r2SCAN predicts that monoclinic MgCdO$_{2}$ [Cm, monoclinic] has a Cd 4d PDOS per atom integrated over occupied states of 9.9, a centroid of the occupied Cd 4d PDOS (E$_{VBM}$ = 0) of -6.37 eV, an O 2p PDOS per atom integrated over occupied states of 5.4 and a centroid of the occupied O 2p PDOS (E$_{VBM}$ = 0) of -1.72 eV.